First-principles data

| compound | space group | system | functional | static permittivity |
|---|---|---|---|---|
| rhombohedral rubidium hydride RbH | No. 160 | same cell size and shape as CsH | DFT-r2SCAN | 11.3 |
| triclinic Ga2 S1 Se1 Te2 Zn1 | No. 1 | - | DFT-r2SCAN | 10.7 |